First-principles data

Task: estimate the PBEsol+D3 result for a two-dimensional structure of InTe (bilayer, 0° twist, Te atop Te).
Answer: binding energy of the two layers 0.170 J/m²

Q: What does rSCAN give for FeCoGeSi (space group P2₁, No. 4) (biaxial ε∥ = +1.5%, (001) plane)?
A: The computed band gap is 0.00 eV.

Task: estimate the r2SCAN meta-GGA result for CuAl₃ (space group I4/mmm, No. 139).
Answer: volume 14.7 Å³/atom

Task: estimate the DFT (PBE) result for Y₂Ru (space group I4/mcm, No. 140).
Answer: energy of formation -0.31 eV/atom

Task: estimate the phonons alone in PBEsol, at 300 K result for Hf2Ge (space group I4/mcm).
Answer: mean free path of electrons at 300 K 9.1 nm

Task: estimate the DFT (PBE) result for LaPd₂Zn (space group Cmcm, No. 63).
Answer: shear modulus 24.4 GPa and Young's modulus 67 GPa

Task: estimate the HSE06 hybrid DFT result for Li₂B₂S₅ (space group Cmcm, No. 63).
Answer: computed least direct gap 3.50 eV

Task: estimate the PBE+D3(BJ) result for a two-dimensional structure of CuSnO₂ (space group P4mm, No. 99) (1 layer thick) (remark: doubtful: the k-mesh, or the interpolation on it, may be too coarse).
Answer: cleavage energy 0.39 J/m2